First-principles data

r²SCAN+rVV10 predicts that C5H13NO (No. 14) has a cell volume V (80 atoms) of 592.0 Å³.